* Hf1 N4 Nb1 Zr2 (P-6m2, no. 187): r2SCAN lowest optical phonon at the zone centre (negative if imaginary) 102.1 cm⁻¹
* F6 Tl1 W1 (R-3, no. 148): r2SCAN+rVV10 density 6.84 g/cm³, energy above competing phases 1 meV/atom, cohesive energy 4.66 eV/atom
* U2Fe2Sn (P4/mbm): r2SCAN density 12.31 g/cm³, energy above competing phases 94 meV/atom, cohesive energy 4.71 eV/atom
* KNb2Se4 (P-3m1): r2SCAN formation energy -1.10 eV per atom
* Fe2 I8 Sn1 (C2/m, no. 12): r2SCAN+rVV10 formation energy -0.36 eV per atom
* Rb2AgFeF6 (Fm-3m): PBE density 4.33 g/cm³, energy above competing phases -10 meV/atom, cohesive energy 3.84 eV/atom
* Cl26 Cu1 Mn12 (P-1, no. 2): r2SCAN+U (remark: the magnetic order is undecided) largest atomic moment 4.50 μB
* Mo1 Nb1 Ta1 (P3m1, no. 156): r2SCAN lowest optical phonon at the zone centre (negative if imaginary) 138.7 cm⁻¹
* Cu2 Ta1 Ti1 (P4/mmm, no. 123): PBE density of states within about 0.2 eV of the Fermi level 1.089 states/eV per atom, mean Fermi velocity 2.048 10⁵ m/s, spin polarisation near the Fermi level -1.55 %, largest spin moment on one atom 0.163 μB
* Br1 Co1 S1 (Pmmn, no. 59), 2D form, 1L nanosheet: vdW-DF-cx cleavage energy 0.36 J/m²
* Cd5Se3Te2 (Imm2), (100) surface, 9.0 Å film: PBE surface ionization energy 5.54 eV
* Co1 Ni1 Si2 W2 (Cmcm, no. 63): r2SCAN bulk modulus 297 GPa
* W2S3Se (Cm), sheet, 1 layer: MACE-MPA-0+D3(BJ) (machine-learned potential) cleavage energy 0.55 J/m²
* Cd<sub>2</sub>V<sub>2</sub>O<sub>7</sub> (cadmium pyrovanadate) (C2/m, no. 12): HSE06 theoretical widest gap near the Fermi level 3.910 eV, theoretical gap between filled and empty levels 3.910 eV
* Na4BaO3 (Imm2): r2SCAN density 3.25 g/cm³, energy above competing phases 92 meV/atom, cohesive energy 3.47 eV/atom
* Cu3 In7 S16 Sn2 (Pmm2, no. 25): r2SCAN electronic permittivity 8.49, lowest optical vibration 53 cm⁻¹, highest vibration at Γ, with the longitudinal shift 366 cm⁻¹, largest principal refractive index 2.95, mean Born charge of In 3.40 e